| Crystal | Symmetry | Functional | Remark | Net magnetic moment [μB/formula unit] |
|---|---|---|---|---|
| MoGaAl | Cmcm | r2SCAN+rVV10 | - | 0.00 |
| RuNiCoGa | F-43m | PBEsol+SOC | another spin order may be lower | 2.11 |
| TiMoN2 | P-6m2 | PBE | - | 0.18 |
| La12Ni23Rh36Be | P-6m2 | r2SCAN | - | 0.00 |
| NiOBr | Pmmn | HSE06 | - | 1.00 |
| Ga4GeSb2Te | I-42m | HSE06+D3 | - | 0.00 |
| Sn2Te2Se | R-3m | LDA | - | 0.00 |
| Co2B (dicobalt boride) | I4/mcm | WC | - | 1.80 |